Calculated properties

Calculations on defect chalcopyrite ZnGa2Te4 (#82) with r2SCAN and r2SCAN+rVV10 yield a largest electro-optic tensor element r_ij of 5.72 pm/V, a maximum n³r of 156 pm/V and a max. EO figure of merit n³r/ε_r (ε_r parallel to the field) of 13.5 pm/V.
With r²SCAN, we obtain for tetragonal Ag2MgGeS4 (#82) a largest electro-optic tensor element r_ij of 2.92 pm/V, a maximum n³r of 39.9 pm/V and a max. EO figure of merit n³r/ε_r (ε_r parallel to the field) of 4.89 pm/V.
With r2SCAN and r2SCAN+rVV10, we obtain for BeSiSb2 (I-42d) a largest electro-optic tensor element r_ij of 1.50 pm/V, a maximum n³r of 63.1 pm/V and a max. EO figure of merit n³r/ε_r (ε_r parallel to the field) of 5.08 pm/V.
Calculations on hexagonal ordered Ga0.5Al0.5Te (#187) with r2SCAN and r2SCAN+rVV10 yield a largest electro-optic tensor element r_ij of 2.14 pm/V, a maximum n³r of 53.1 pm/V and a max. EO figure of merit n³r/ε_r (ε_r parallel to the field) of 4.97 pm/V.
With r2SCAN and r2SCAN+rVV10, we obtain for monoclinic InSbSe (#8) a largest electro-optic tensor element r_ij of 9.60 pm/V, a maximum n³r of 336 pm/V and a max. EO figure of merit n³r/ε_r (ε_r parallel to the field) of 22.6 pm/V.
Calculations on Y4Al4O11 (P1) with r²SCAN yield a largest electro-optic tensor element r_ij of 2.36 pm/V, a maximum n³r of 21.9 pm/V and a max. EO figure of merit n³r/ε_r (ε_r parallel to the field) of 1.24 pm/V.
Calculations on rhombohedral Cu3NbTe3S (#160) with r2SCAN and r2SCAN+rVV10 yield a largest electro-optic tensor element r_ij of 1.80 pm/V, a maximum n³r of 48.5 pm/V and a max. EO figure of merit n³r/ε_r (ε_r parallel to the field) of 5.21 pm/V.
Calculations on melilite-type Y2Be2SiO7 with r²SCAN yield a largest electro-optic tensor element r_ij of 0.44 pm/V, a maximum n³r of 2.71 pm/V and a max. EO figure of merit n³r/ε_r (ε_r parallel to the field) of 0.24 pm/V.
With r2SCAN and r2SCAN+rVV10, we obtain for rhombohedral MgTe (#160) a largest electro-optic tensor element r_ij of 0.93 pm/V, a maximum n³r of 10.4 pm/V and a max. EO figure of merit n³r/ε_r (ε_r parallel to the field) of 1.41 pm/V.
Calculations on orthorhombic La3InS6 (#18) with r²SCAN yield a largest electro-optic tensor element r_ij of 1.27 pm/V, a maximum n³r of 23.6 pm/V and a max. EO figure of merit n³r/ε_r (ε_r parallel to the field) of 1.16 pm/V.
Calculations on hexagonal KLiBeF4 (#173) with r²SCAN yield a largest electro-optic tensor element r_ij of 0.66 pm/V, a maximum n³r of 1.60 pm/V and a max. EO figure of merit n³r/ε_r (ε_r parallel to the field) of 0.33 pm/V.